Computed values

NbO2TlY (P1, triclinic) | r2SCAN | unit cell volume (80 atoms) 1443 Å³